{"formula": "NaIn4Br5", "sg": "Cmcm", "xc": "r2SCAN+rVV10", "volume of the unit cell [Å³]": 1234, "number of formula units Z": 4}
{"formula": "ZrCr2Pd9", "sg": "P4/mmm", "xc": "DFT-PBEsol", "unit-cell volume (12 atoms) [Å³]": 176.1}
{"formula": "CdSnO2", "sg": "P4mm", "xc": "PBE+D3(BJ)", "conventional cell volume (4 atoms) [Å³]": 68.29}
{"formula": "Ti3TaC", "sg": "Pm-3m", "xc": "DFT-PBEsol", "unit cell volume [Å³]": 73.03, "number of atoms in the cell": 5, "volume per atom [Å³]": 14.61}
{"formula": "SrAl2H2", "sg": "P-3m1", "xc": "DFT-r2SCAN", "cell volume [Å³]": 84.40, "number of atoms in the cell": 5, "volume per atom [Å³]": 16.88}
{"formula": "AgCuHgSnSe4", "sg": "Ama2", "xc": "DFT-r2SCAN", "unit cell volume (32 atoms) [Å³]": 847.3, "volume per atom [Å³]": 26.48}
{"formula": "Os2Sb2TeS", "sg": "P-1", "xc": "PET-MAD-S 1.6 (machine-learned potential)", "unit cell volume [Å³]": 249.1, "number of formula units Z": 2}
{"formula": "VNi3Se4", "sg": "P-42m", "xc": "DFT-PBEsol", "volume of the conventional unit cell [Å³]": 146.0, "number of atoms in the cell": 8}
{"formula": "Ba2SnO3", "sg": "P21/c", "xc": "DFT-r2SCAN", "volume of the unit cell (24 atoms) [Å³]": 497.3}
{"formula": "IrWO4", "sg": "I41md", "xc": "DFT-r2SCAN", "unit cell volume [Å³]": 265.6, "number of formula units Z": 4, "volume per atom [Å³]": 11.07}
{"formula": "Mn2TiO4", "sg": "R3m", "xc": "r2SCAN+U", "unit cell volume (hexagonal axes) [Å³]": 491.8, "number of formula units Z": 6}
{"formula": "VSnO4", "sg": "I41md", "xc": "GAM", "cell volume V [Å³]": 275.8, "number of atoms in the cell": 24}
{"formula": "La2AuSi", "sg": "Pmmm", "xc": "MACE-MPA-0 (machine-learned potential)", "remark": "doubtful: it relaxed to a cell whose proportions differ from the given one's by over 8%", "cell volume V [Å³]": 105.5, "number of atoms in the cell": 4}
{"formula": "Ga10P8SbAs", "sg": "Pm", "xc": "GFN1-xTB (tight binding)", "unit cell volume [Å³]": 464.7, "number of formula units Z": 1, "volume per atom [Å³]": 23.23}
{"formula": "tantalum monoxide", "sg": "P4/nmm", "xc": "DFT-r2SCAN", "conventional cell volume [Å³]": 45.78, "number of formula units Z": 2}
{"formula": "TiAlN2", "sg": "P3m1", "xc": "DFT-PBEsol", "cell volume V (8 atoms) [Å³]": 89.60, "volume per atom [Å³]": 11.20}
{"formula": "thiourea", "sg": "P4/nmm", "xc": "HSE06+D3(BJ)", "cell volume V (16 atoms) [Å³]": 176.9}
{"formula": "La2NiO5", "sg": "Cccm", "xc": "r2SCAN+U", "unit cell volume (32 atoms) [Å³]": 407.7, "volume per atom [Å³]": 12.74}
{"formula": "BaPb7Zr4Ti4O24", "sg": "Fmm2", "xc": "r2SCANh", "unit cell volume [Å³]": 2160, "number of atoms in the cell": 160}
{"formula": "SbNbO4", "sg": "Pnna", "xc": "SevenNet-l3i5 (machine-learned potential)", "cell volume [Å³]": 346.8, "number of formula units Z": 4, "volume per atom [Å³]": 14.45}
{"formula": "CuZnO2", "sg": "P3m1", "xc": "vdW-DF-cx", "cell volume [Å³]": 46.82, "number of formula units Z": 1, "volume per atom [Å³]": 11.71}
{"formula": "In2Ga2N3F3", "sg": "R3", "xc": "DFT (LDA)", "volume of the conventional unit cell (hexagonal axes, 30 atoms) [Å³]": 394.4}
{"formula": "KNaZnS2", "sg": "C2/c", "xc": "DFT-r2SCAN", "unit cell volume (20 atoms) [Å³]": 490.0}
{"formula": "LiSn2I5", "sg": "C2", "xc": "DFT-r2SCAN", "unit-cell volume (16 atoms) [Å³]": 642.2}
{"formula": "indium monosulfide", "sg": "I4/mcm", "xc": "r2SCAN+rVV10", "cell volume V (Z = 8) [Å³]": 397.3}
{"formula": "Ta2TeSe2", "sg": "P21/m", "xc": "DFT-r2SCAN", "unit-cell volume [Å³]": 219.6, "number of formula units Z": 2}
{"formula": "1T-platinum(IV) sulfide", "xc": "rev-vdW-DF2", "volume of the conventional unit cell (Z = 1) [Å³]": 54.40}
{"formula": "Ag3In", "sg": "P-6m2", "xc": "PET-OMAD-S (machine-learned potential)", "unit-cell volume [Å³]": 72.58, "number of atoms in the cell": 4}
{"formula": "Hg2SSe", "sg": "P63mc", "xc": "Stillinger-Weber (force field)", "conventional cell volume (8 atoms) [Å³]": 212.5}
{"formula": "Ge2Sn2Si3C", "sg": "Amm2", "xc": "GFN1-xTB (tight binding)", "volume of the unit cell (16 atoms) [Å³]": 350.0}
{"formula": "Pb2CdO2Cl2", "sg": "C2/m", "xc": "r2SCAN+rVV10", "cell volume [Å³]": 299.4, "number of atoms in the cell": 14}
{"formula": "SnGaGe2", "sg": "Pmm2", "xc": "DFT (LDA)", "volume of the unit cell [Å³]": 80.26, "number of formula units Z": 1}